compound & symmetry & case & method & maximum host-atom displacement [angstrom] \\
\hline
GeCr2VSe6 & R3 & neutral H interstitial, 40-atom cell & DFT (r2SCAN) & 0.218 \\
TiNb$_2$Cu & P4mm & point defect $\mathrm{H_{i}}^{×}$, 32 atoms/cell & DFT (r2SCAN) & 0.091 \\
Cu2MnGeSe4 & Pmn21 & neutral F interstitial, 32-atom cell & DFT (r2SCAN) & 0.260 \\
La$_3$GeSe$_2$ & Immm & point defect $\mathrm{Se_{i}}^{×}$, 30 atoms/cell & DFT (r2SCAN) & 0.280 \\
Sn$_3$Ge$_3$Si & Cm & point defect $\mathrm{H_{i}}^{×}$, 42 atoms/cell & DFT (r2SCAN) & 0.484 \\
In3Sn & P4/mmm & neutral B interstitial, 32-atom cell & DFT (r2SCAN) & 0.275 \\